Calculated properties

[r2SCAN] Y5Pt3 [P63/mcm]: K = 80 GPa
[r2SCAN] LaGe3 [R-3m]: K = 70 GPa